DFT results

Formula  Functional  Remark  Result
Bi2Te3 on ZrSe3  r2SCAN+rVV10 with HSE06 band edges  this method failed a lab check: barrier for holes  VBM of ZrSe3 relative to Bi2Te3 -0.158 eV
GaSe on MoTeS  r2SCAN+rVV10 with HSE06 band edges  this method failed a lab check: barrier for holes  VBM of MoTeS relative to GaSe 0.136 eV
Mo0.5W0.5Te2 on PtTeS  r2SCAN+rVV10 with HSE06 band edges  unreliable, as it has next to no gap; this method failed a lab check: barrier for holes  VBM of PtTeS relative to Mo0.5W0.5Te2 -1.059 eV
ZnPS3/zirconium disulfide vdW heterojunction  r2SCAN+rVV10 with HSE06 band edges  this method failed a lab check: barrier for holes  VBM of ZrS2 relative to ZnPS3 -0.240 eV